We ran r2SCAN+rVV10 on Ag(C₈H₆ON₄S)(PF₆) [Cm] and found that its energy above hull is 268 meV/atom, its cohesive energy is 4.74 eV/atom and its density is 2.59 g/cm³.
We ran r2SCAN meta-GGA on Ba12 Ca6 Sr1 [R3̄] and found that its energy above hull is 26 meV/atom, its cohesive energy is 2.02 eV/atom and its density is 2.96 g/cm³.
We ran r2SCAN+rVV10 on BeN6O14 [Fdd2] and found that its energy above hull is 31 meV/atom, its cohesive energy is 3.92 eV/atom and its density is 2.20 g/cm³.
We ran r2SCAN+U on Ca5Pb9MnSi9O33 [P-6] and found that its energy above hull is 0.0 meV/atom, its density is 5.66 g/cm³ and its formation energy with spin-orbit coupling is -2.620 eV/atom. When it is measured, the density is 5.69 g/cm³ (ganomalite, calculated from unit cell, X-ray cell).
We ran r2SCAN+U on Co1 F11 Sn2 [Ibam] and found that its energy above hull is 118 meV/atom, its density is 4.57 g/cm³ and its formation energy with spin-orbit coupling is -2.372 eV/atom.
When Br6 Fr2 Zr1 [Fm3̄m] is calculated with r2SCAN+rVV10, the energy above hull is 0.0 meV/atom, the density is 5.22 g/cm³ and the formation energy with spin-orbit coupling is -1.898 eV/atom.
When As3 Ba3 Zr1 [Cmce] is calculated with r2SCAN+rVV10, the energy above hull is 53 meV/atom, the cohesive energy is 4.42 eV/atom and the density is 5.04 g/cm³.
We ran r2SCAN+rVV10 on C8H12O3 [P-1] and found that its energy above hull is 207 meV/atom, its cohesive energy is 4.57 eV/atom and its density is 1.36 g/cm³.
When Al3 F12 K2 Li1 [R3̄m] is calculated with r2SCAN meta-GGA, the energy above hull is 22 meV/atom, the cohesive energy is 5.01 eV/atom and the density is 2.80 g/cm³.
When Cd1 P2 Rb2 Sr1 [Pmc2₁] is calculated with r2SCAN+rVV10, the energy above hull is 12 meV/atom, the cohesive energy is 2.70 eV/atom and the density is 4.25 g/cm³.
We ran r2SCAN+rVV10 on BiCu2AlSe4 [I-42m] and found that its energy above hull is 87 meV/atom, its cohesive energy is 3.62 eV/atom, its density is 5.84 g/cm³ and its formation energy with spin-orbit coupling is -0.423 eV/atom.
When C₂H₇CeO₈S [P1̄] is calculated with r2SCAN+rVV10 (remark: One compound that might be among its lowest competing phases, Ce2(SO4)3·4H2O (space group P2_1/c, with 116 atoms in its primitive cell), went uncalculated, so the energy above the hull may be too low), the energy above hull is 34 meV/atom.
When ZnIn2SeS3 [P2/m] is calculated with r2SCAN+rVV10, the energy above hull is 13 meV/atom, the cohesive energy is 3.50 eV/atom and the density is 4.70 g/cm³.
When Al3 Br12 Nd1 [P3₁21] is calculated with r2SCAN+rVV10 (remark: 4f levels left out), the energy above hull is 11 meV/atom and the density is 3.52 g/cm³.
We ran r2SCAN+U+rVV10 on Co3Si2O5(OH)4 [P31m] and found that its energy above hull is 0.0 meV/atom and its density is 3.54 g/cm³.
When Ba1 Mg2 Mn1 Te4 [Cmcm] is calculated with r2SCAN+rVV10, the energy above hull is 84 meV/atom, the cohesive energy is 3.52 eV/atom, the density is 5.15 g/cm³ and the formation energy with spin-orbit coupling is -1.099 eV/atom.
When SrGdCuTeSe2 [Cmcm] is calculated with r2SCAN+rVV10, the energy above hull is 23 meV/atom, the cohesive energy is 4.68 eV/atom, the density is 6.11 g/cm³ and the formation energy with spin-orbit coupling is -1.635 eV/atom.
When Na1 O6 Os1 Y2 [P2₁/c] is calculated with r2SCAN meta-GGA, the energy above hull is 14 meV/atom, the cohesive energy is 6.11 eV/atom, the density is 6.59 g/cm³ and the formation energy with spin-orbit coupling is -2.660 eV/atom.
When Ba2 Ca2 S1 Sb2 [I4/mmm] is calculated with r2SCAN+rVV10, the energy above hull is 0.0 meV/atom, the cohesive energy is 4.15 eV/atom, the density is 4.28 g/cm³ and the formation energy with spin-orbit coupling is -1.641 eV/atom.
When Cr1 O6 Sc1 Sr3 [R3̄c] is calculated with r2SCAN+U, the energy above hull is 0.0 meV/atom and the density is 5.11 g/cm³.
When Cu1 La1 S2 Sr1 Te1 [Cmcm] is calculated with r2SCAN+rVV10, the energy above hull is 80 meV/atom, the cohesive energy is 4.93 eV/atom, the density is 4.83 g/cm³ and the formation energy with spin-orbit coupling is -1.763 eV/atom.
We ran r2SCAN meta-GGA on LaMgB3O7 [Cmme] and found that its energy above hull is 1 meV/atom, its cohesive energy is 6.69 eV/atom and its density is 4.66 g/cm³.
When Sc2SnTe4 [C2/m] is calculated with r2SCAN+rVV10, the energy above hull is 44 meV/atom, the cohesive energy is 4.20 eV/atom, the density is 5.37 g/cm³ and the formation energy with spin-orbit coupling is -1.056 eV/atom.
We ran r2SCAN+U on Ba2 Mn4 O11 Tb2 [Ibam] (remark: 4f levels left out) and found that its energy above hull is 3 meV/atom, its density is 6.94 g/cm³ and its net moment without 4f moments is 0.00 μB per formula unit.
We ran r2SCAN+rVV10 on C₁₂H₁₀N₄ [P2₁/c] and found that its energy above hull is 278 meV/atom, its cohesive energy is 5.11 eV/atom and its density is 1.40 g/cm³.
We ran r2SCAN+rVV10 on Ag1 In1 Se1 Te1 [I2₁2₁2₁] and found that its energy above hull is 11 meV/atom, its cohesive energy is 3.16 eV/atom, its density is 5.86 g/cm³ and its formation energy with spin-orbit coupling is -0.397 eV/atom.
We ran r2SCAN meta-GGA on O6 Rh1 Sr2 Zn1 [R3̄] and found that its energy above hull is 0.0 meV/atom, its cohesive energy is 4.65 eV/atom and its density is 5.96 g/cm³.
We ran r2SCAN+rVV10 on Rb2 Sb2 Se6 Ti1 [C2/m] and found that its energy above hull is 20 meV/atom, its cohesive energy is 3.51 eV/atom, its density is 4.67 g/cm³ and its formation energy with spin-orbit coupling is -0.925 eV/atom.
When C₁₄H₁₂CdN₆O₆ [P2₁/c] is calculated with r2SCAN+rVV10, the energy above hull is 206 meV/atom, the cohesive energy is 5.04 eV/atom and the density is 2.16 g/cm³.
When Na3Li2TcO6 [C2/m] is calculated with r2SCAN meta-GGA, the energy above hull is 12 meV/atom, the cohesive energy is 4.30 eV/atom and the density is 3.73 g/cm³.
When CaCdMnF6 [P42nm] is calculated with r2SCAN+U, the energy above hull is 47 meV/atom and the density is 4.03 g/cm³.
When Ba2 In1 Np1 S6 [P2₁/c] is calculated with r2SCAN+rVV10, the energy above hull is 65 meV/atom, the cohesive energy is 4.79 eV/atom, the density is 5.23 g/cm³ and the formation energy with spin-orbit coupling is -1.749 eV/atom.